DFT (r2SCAN) predicts that Sn₂In₂Ba₃ (space group #12) has a conventional cell volume of 539.0 Å³ and a number of atoms in the cell of 14.